We ran PET-MAD-S 1.6 (machine-learned potential) on Hg1 Pb2 Se2 Te1 (space group Cm, No. 8) and found that its unit cell volume (12 atoms) is 381.5 Å³.
We ran EAM (force field) on Al1 Co2 Fe1 (space group Cmmm, No. 65) and found that its unit cell volume is 194.6 Å³ and its number of formula units Z is 4.
When Ag1 Au2 Bi1 O1 (space group P1, No. 1) is calculated with r2SCAN+rVV10, the unit cell volume is 1481 Å³, the number of atoms in the cell is 80 and the volume per atom is 18.51 Å³.
We ran r2SCAN+rVV10 on rocksaline MgWN2 and found that its unit cell volume is 76.96 Å³ and its number of formula units Z is 2.
We ran PBEsol on wurtzite magnesium sulfide and found that its unit cell volume is 90.02 Å³ and its number of formula units Z is 2.
We ran r2SCAN on In2 N5 Sc2 Y1 (space group I4/mmm, No. 139) and found that its unit cell volume (20 atoms) is 252.3 Å³.
When Al1 As7 B6 (space group Fmm2, No. 42) is calculated with PBE+D3(BJ), the unit cell volume (56 atoms) is 1041 Å³.
When Se3 Si1 Sn1 (space group R-3, No. 148) is calculated with MACE-MPA-0 (machine-learned potential), the unit cell volume (hexagonal axes) is 748.1 Å³, the number of formula units Z is 6 and the volume per atom is 24.94 Å³.
We ran MACE-MPA-0+D3(BJ) (machine-learned potential) on Al2NP (space group P-6m2) and found that its unit cell volume (4 atoms) is 62.72 Å³.
When Si2C (disilicon carbide) (space group P2/m, No. 10) is calculated with MACE-MPA-0 (machine-learned potential), the unit cell volume (Z = 4) is 157.6 Å³.
When CSiO4 (space group P-3m1) is calculated with r2SCAN, the unit cell volume (Z = 2) is 163.8 Å³ and the volume per atom is 13.65 Å³.
We ran PET-OMat-S (machine-learned potential) on Ta2 Ti1 (space group P63/mmc, No. 194) and found that its unit cell volume (Z = 2) is 108.3 Å³ and its volume per atom is 18.06 Å³.
When Ag6 Br12 Tc1 (space group R-3, No. 148) is calculated with r2SCAN+rVV10, the unit cell volume (hexagonal axes) is 1517 Å³ and the number of atoms in the cell is 57.
When Au1 Ba2 N2 (space group C2/c, No. 15) is calculated with r2SCAN, the unit cell volume (Z = 4) is 495.9 Å³.
We ran PBE+D3(BJ) on Hg2 O4 Si1 (space group Fddd, No. 70) and found that its unit cell volume (Z = 8) is 820.2 Å³.
We ran r2SCAN on Cu1 Li2 Mn3 P3 (space group Imm2, No. 44) and found that its unit cell volume is 280.4 Å³ and its number of formula units Z is 2.
When LaSc2F9 (space group Cmmm) is calculated with PBEsol, the unit cell volume is 459.8 Å³, the number of formula units Z is 2 and the volume per atom is 19.16 Å³.
We ran r2SCAN+rVV10 on Bi1 Mo3 (space group P4/nmm, No. 129) and found that its unit cell volume is 1416 Å³ and its number of formula units Z is 18.
When Mo2Co21C6 (space group Fm-3m) is calculated with PBE, the unit cell volume (Z = 4) is 1107 Å³.
When CdIn2S4 (space group R-3m) is calculated with rev-vdW-DF2, the unit cell volume (hexagonal axes, Z = 3) is 458.9 Å³.
When La2 O1 (space group P4/mmm, No. 123) is calculated with PBEsol, the unit cell volume (3 atoms) is 66.09 Å³.
When B2 RuAl (space group Pm-3m) is calculated with LDA, the unit cell volume is 25.82 Å³, the number of formula units Z is 1 and the volume per atom is 12.91 Å³.
We ran PBEsol on Ag1 As2 In1 (space group P2/m, No. 10) and found that its unit cell volume is 86.78 Å³ and its number of formula units Z is 1.
We ran MACE-MPA-0 (machine-learned potential) on AuAlO2 (space group R-3m) and found that its unit cell volume (hexagonal axes) is 135.9 Å³ and its number of atoms in the cell is 12.